First-principles data

V6SiAs (space group Pm-3, no. 200)
functional: GGA-PBEsol
remark: doubtful
electron-phonon coupling constant λ: 1.358
electrons' mean free path at 300 K: 1.262 nm

NbW (space group Fd-3m)
functional: r²SCAN
electron-phonon coupling constant λ: 0.372
electrons' mean free path at 300 K: 12.35 nm